First-principles data

K3LiNp2Te6 (space group C2/m) by r2SCAN+rVV10 shifted to the HSE06 gap -> calculated offset of the absorption onset above the band gap 0.06 eV, lowest photon energy with direct absorption coefficient α_dir ≥ 10 μm⁻¹ 2.07 eV, optical absorption coefficient for vertical transitions at a wavelength of 589 nm 11 per μm, ideal solar cell efficiency η (thickness L = 0.5 μm, direct absorption) 27.6 %
CuF8K2 (space group C2/m) by r2SCAN shifted to the HSE06 gap -> calculated offset of the absorption onset above the band gap 0.09 eV, lowest photon energy with direct absorption coefficient α_dir ≥ 10 μm⁻¹ 3.86 eV, optical absorption coefficient for vertical transitions at a wavelength of 589 nm 0.00 per μm, ideal solar cell efficiency η (thickness L = 0.5 μm, direct absorption) 6.6 %
GaPbS3Tl (space group Cmcm) by r2SCAN shifted to the HSE06 gap+SOC -> calculated offset of the absorption onset above the band gap 0.23 eV, lowest photon energy with direct absorption coefficient α_dir ≥ 10 μm⁻¹ 2.33 eV, optical absorption coefficient for vertical transitions at a wavelength of 589 nm 7.5 per μm, ideal solar cell efficiency η (thickness L = 0.5 μm, direct absorption) 24.8 %
Ag2AsHSe4 (space group P1) by r2SCAN shifted to the HSE06 gap -> calculated offset of the absorption onset above the band gap 0.20 eV, lowest photon energy with direct absorption coefficient α_dir ≥ 10 μm⁻¹ 1.92 eV, optical absorption coefficient for vertical transitions at a wavelength of 589 nm 19 per μm, ideal solar cell efficiency η (thickness L = 0.5 μm, direct absorption) 26.7 %
S3SeW2 (space group Pm) by r2SCAN+rVV10 shifted to the HSE06 gap -> calculated offset of the absorption onset above the band gap 0.68 eV, lowest photon energy with direct absorption coefficient α_dir ≥ 10 μm⁻¹ 2.31 eV, optical absorption coefficient for vertical transitions at a wavelength of 589 nm 0.00 per μm, ideal solar cell efficiency η (thickness L = 0.5 μm, direct absorption) 11.9 %
C17H15N3OS (space group P-1) by r2SCAN+rVV10 shifted to the HSE06 gap -> calculated offset of the absorption onset above the band gap 0.06 eV, lowest photon energy with direct absorption coefficient α_dir ≥ 10 μm⁻¹ 2.86 eV, optical absorption coefficient for vertical transitions at a wavelength of 589 nm 0.00 per μm, ideal solar cell efficiency η (thickness L = 0.5 μm, direct absorption) 6.1 %
As2CaSrZn (space group Cmc2_1) by r2SCAN+rVV10 shifted to the HSE06 gap -> calculated offset of the absorption onset above the band gap 0.20 eV, lowest photon energy with direct absorption coefficient α_dir ≥ 10 μm⁻¹ 2.55 eV, optical absorption coefficient for vertical transitions at a wavelength of 589 nm 3.6 per μm, ideal solar cell efficiency η (thickness L = 0.5 μm, direct absorption) 26.0 %
BaAg2SiSe2S2 (space group C2) by r2SCAN+rVV10 shifted to the HSE06 gap -> calculated offset of the absorption onset above the band gap 1.32 eV, lowest photon energy with direct absorption coefficient α_dir ≥ 10 μm⁻¹ 3.42 eV, optical absorption coefficient for vertical transitions at a wavelength of 589 nm 0.12 per μm, ideal solar cell efficiency η (thickness L = 0.5 μm, direct absorption) 5.9 %
Cu2S2Sr (space group I4/mmm) by r2SCAN shifted to the HSE06 gap -> calculated offset of the absorption onset above the band gap 0.06 eV, lowest photon energy with direct absorption coefficient α_dir ≥ 10 μm⁻¹ 2.77 eV, optical absorption coefficient for vertical transitions at a wavelength of 589 nm 0.00 per μm, ideal solar cell efficiency η (thickness L = 0.5 μm, direct absorption) 18.0 %
C20H10N4O2 (space group P-1) by r2SCAN+rVV10 shifted to the HSE06 gap -> calculated offset of the absorption onset above the band gap 0.01 eV, lowest photon energy with direct absorption coefficient α_dir ≥ 10 μm⁻¹ 1.93 eV, ideal solar cell efficiency η (thickness L = 0.5 μm, direct absorption) 18.8 %
Ca2Sb2Zn (space group P2_1/c) by r2SCAN+rVV10 shifted to the HSE06 gap -> calculated offset of the absorption onset above the band gap 0.74 eV, lowest photon energy with direct absorption coefficient α_dir ≥ 10 μm⁻¹ 1.93 eV, optical absorption coefficient for vertical transitions at a wavelength of 589 nm 17 per μm, ideal solar cell efficiency η (thickness L = 0.5 μm, direct absorption) 14.5 %
CdHg2MgS4 (space group I-42m) by r2SCAN+rVV10 shifted to the HSE06 gap -> calculated offset of the absorption onset above the band gap 0.03 eV, lowest photon energy with direct absorption coefficient α_dir ≥ 10 μm⁻¹ 2.95 eV, optical absorption coefficient for vertical transitions at a wavelength of 589 nm 5.0 per μm, ideal solar cell efficiency η (thickness L = 0.5 μm, direct absorption) 27.0 %
Br7Sb3Se (space group P3m1) by r2SCAN+rVV10 shifted to the HSE06 gap -> calculated offset of the absorption onset above the band gap 0.31 eV, lowest photon energy with direct absorption coefficient α_dir ≥ 10 μm⁻¹ 2.81 eV, optical absorption coefficient for vertical transitions at a wavelength of 589 nm 0.00 per μm, ideal solar cell efficiency η (thickness L = 0.5 μm, direct absorption) 8.8 %
Sr3UN4 (space group P2/c) by r2SCAN shifted to the HSE06 gap -> calculated offset of the absorption onset above the band gap 0.19 eV, lowest photon energy with direct absorption coefficient α_dir ≥ 10 μm⁻¹ 3.17 eV, optical absorption coefficient for vertical transitions at a wavelength of 589 nm 0.00 per μm, ideal solar cell efficiency η (thickness L = 0.5 μm, direct absorption) 7.0 %
CrK2S3 (space group C2/c) by r2SCAN+rVV10 shifted to the HSE06 gap -> calculated offset of the absorption onset above the band gap 0.07 eV, lowest photon energy with direct absorption coefficient α_dir ≥ 10 μm⁻¹ 2.11 eV, optical absorption coefficient for vertical transitions at a wavelength of 589 nm 9.9 per μm, ideal solar cell efficiency η (thickness L = 0.5 μm, direct absorption) 30.8 %
Tl4Y3NpSe8 (space group R-3m) by r2SCAN+rVV10 shifted to the HSE06 gap -> calculated offset of the absorption onset above the band gap 0.11 eV, lowest photon energy with direct absorption coefficient α_dir ≥ 10 μm⁻¹ 2.47 eV, optical absorption coefficient for vertical transitions at a wavelength of 589 nm 3.8 per μm, ideal solar cell efficiency η (thickness L = 0.5 μm, direct absorption) 22.3 %